compound & space group & method & result \\
\hline
Mo3WS8 & Imm2 & rev-vdW-DF2 & unit-cell volume (24 atoms) 429.1 Å³ \\
monoclinic SbAsTe$_{2}$I$_{2}$ & Cm & r2SCAN+rVV10 & unit-cell volume 405.5 Å³; number of atoms in the cell 12 \\
monoclinic MnBaSe$_{2}$ & P2$_{1}$/c & r2SCAN+rVV10 & unit-cell volume (16 atoms) 462.9 Å³; volume per atom 28.93 Å³ \\
orthorhombic Pb$_{2}$OFI & Cmme & r2SCAN+rVV10 & unit-cell volume 467.0 Å³; number of atoms in the cell 20; volume per atom 23.35 Å³ \\
orthorhombic In$_{2}$PtLa & Cmcm & r2SCAN meta-GGA & unit-cell volume 380.6 Å³; number of atoms in the cell 16; volume per atom 23.79 Å³ \\
tetragonal RhLaNaH$_{5}$ & P4/nmm & r2SCAN meta-GGA & unit-cell volume (16 atoms) 204.2 Å³ \\
rhombohedral ordered Ba$_{0.5}$Sr$_{0.5}$SnF$_{6}$ & R$\bar{3}$m & HSE06 hybrid DFT & unit-cell volume (hexagonal axes) 707.9 Å³; number of atoms in the cell 48; volume per atom 14.75 Å³ \\
stishovite (silicon dioxide) & P4$_{2}$/mnm & revPBE & unit-cell volume 49.61 Å³; number of atoms in the cell 6 \\
K2NiF4-type distrontium ruthenate & - & SevenNet-0 (machine-learned potential) & unit-cell volume 197.6 Å³; number of atoms in the cell 14 \\
monoclinic ordered PbS$_{0.25}$Se$_{0.5}$Te$_{0.25}$ & Cm & GFN1-xTB (tight binding) & unit-cell volume 418.5 Å³; number of atoms in the cell 16 \\
orthorhombic MgSc$_{3}$ & Immm & r2SCAN meta-GGA & unit-cell volume (Z = 2) 192.2 Å³; volume per atom 24.02 Å³ \\
monoclinic Sn$_{2}$GeSiO$_{8}$ & C2 & DFT (PBE) & unit-cell volume 421.8 Å³; number of formula units Z 2 \\
tetragonal MgBa$_{2}$N$_{2}$ & I4/mmm & PET-OMAD-S (machine-learned potential) & unit-cell volume 233.8 Å³; number of atoms in the cell 10 \\
tetragonal TaLi$_{3}$Te$_{4}$ & I$\bar{4}$2m & r2SCAN meta-GGA & unit-cell volume 517.3 Å³; number of atoms in the cell 16 \\
rhombohedral BiLa$_{2}$As & R$\bar{3}$m & rMS-RPBEl & unit-cell volume (hexagonal axes, Z = 3) 394.7 Å³ \\
monoclinic Pd$_{6}$Sr$_{2}$As & C2/m & r2SCAN meta-GGA & unit-cell volume 343.8 Å³; number of formula units Z 2 \\